crystal & space group & theory & result & measured \\
\hline
C40 CrSi2 & - & r2SCAN & mass per unit volume 5.17 g/cm3; decomposition energy (negative if stable) 21 meV atom⁻¹; energy of cohesion 4.52 eV per atom & density = 4.93 g/cm³ (298 K, experimental, not X-ray) \\
SrRuO3 & I4/mmm & r2SCAN & mass per unit volume 6.46 g/cm3; decomposition energy (negative if stable) 9 meV atom⁻¹; energy of cohesion 5.37 eV per atom; DOS at EF 0.21 per eV per atom & SrRuO3 (orthorhombic, Pnma): density = 6.484 g/cm³ \\
erbium rhodium silicide (Er2Rh3Si) & R-3m, #166 & r2SCAN & mass per unit volume 11.04 g/cm3; DOS at EF 0.498 per eV per atom & - \\
tetragonal KCrF3 & - & r2SCAN+U & mass per unit volume 3.35 g/cm3 & - \\
ThSe & Pm-3m & r2SCAN & mass per unit volume 10.50 g/cm3; decomposition energy (negative if stable) 165 meV atom⁻¹; energy of cohesion 5.79 eV per atom; DOS at EF 0.41 per eV per atom & ThSe (NaCl type, Fm-3m): density = 10.2 g/cm³ (X-ray density, X-ray diffraction) \\
vanadium fluoride (VF4) & P21/c, #14 & r2SCAN+U & mass per unit volume 3.30 g/cm3; decomposition energy (negative if stable) -30 meV atom⁻¹ & density = 3.15 g/cm³ (293 K, pyknometry) \\
Cs2SrSn4 & P63mc & PBE & mass per unit volume 4.82 g/cm3; decomposition energy (negative if stable) 52 meV atom⁻¹; energy of cohesion 2.60 eV per atom & - \\
indium tantalum sulfide (InTa2S4) & Pmm2, #25 & r2SCAN+rVV10 & mass per unit volume 6.68 g/cm3; decomposition energy (negative if stable) 27 meV atom⁻¹; energy of cohesion 5.61 eV per atom; DOS at EF 0.34 per eV per atom & - \\
copper chloride (CuCl4) & P21/c, #14 & r2SCAN+rVV10 & mass per unit volume 2.88 g/cm3; energy of cohesion 2.39 eV per atom & - \\
La2Lu5Ru2Rh2 intermetallic & I4/mmm, #139 & r2SCAN & mass per unit volume 10.40 g/cm3; energy of cohesion 5.38 eV per atom; DOS at EF 0.656 per eV per atom & - \\
OsO2F & P212121, #19 & r2SCAN+rVV10 & mass per unit volume 8.24 g/cm3; decomposition energy (negative if stable) 30 meV atom⁻¹; energy of cohesion 5.16 eV per atom & - \\
potassium lanthanum hafnium sulfide (KLaHf2S6) & Cm, #8 & r2SCAN & mass per unit volume 4.01 g/cm3; energy of cohesion 5.47 eV per atom & - \\
nickel manganese tin sulfide (NiMnSnS4) & P2/m, #10 & r2SCAN & mass per unit volume 4.57 g/cm3; decomposition energy (negative if stable) 25 meV atom⁻¹; energy of cohesion 3.92 eV per atom & - \\
Na(NH3)NH2 & Cc, #9 & r2SCAN & mass per unit volume 1.32 g/cm3; decomposition energy (negative if stable) 16 meV atom⁻¹; energy of cohesion 3.15 eV per atom & - \\
bismuth cobalt manganese oxide (Bi2CoMnO6) & P21/c, #14 & r2SCAN & mass per unit volume 8.95 g/cm3; energy of cohesion 4.44 eV per atom & - \\
Mn4TiO8 & C2/m & r2SCAN+U & mass per unit volume 4.68 g/cm3 & - \\